{"formula": "orthorhombic GaTeF", "sg": "Pnnm", "case": "T = 300 K", "xc": "r2SCAN+rVV10", "third- to second-order force ratio F_3/F_2 in percent at classical thermal displacements": 19, "percentage contribution of four-phonon processes to the scattering of heat-carrying phonons": 24, "off-diagonal contribution to lattice thermal conductivity in percent": 5}
{"formula": "cubic Ca6HfO8", "sg": "Fm-3m", "case": "T = 600 K", "xc": "DFT (r2SCAN)", "third- to second-order force ratio F_3/F_2 in percent at classical thermal displacements": 22, "percentage contribution of four-phonon processes to the scattering of heat-carrying phonons": 8, "off-diagonal contribution to lattice thermal conductivity in percent": 13}
{"formula": "tetragonal Ca3Ta2O8", "sg": "I41/a", "case": "T = 600 K", "xc": "DFT (r2SCAN)", "third- to second-order force ratio F_3/F_2 in percent at classical thermal displacements": 21, "percentage contribution of four-phonon processes to the scattering of heat-carrying phonons": 12, "off-diagonal contribution to lattice thermal conductivity in percent": 60}
{"formula": "Ca2TeF2", "sg": "I4/mmm", "case": "at 600 K", "xc": "DFT (r2SCAN)", "third- to second-order force ratio F_3/F_2 in percent at classical thermal displacements": 26, "percentage contribution of four-phonon processes to the scattering of heat-carrying phonons": 20, "off-diagonal contribution to lattice thermal conductivity in percent": 12}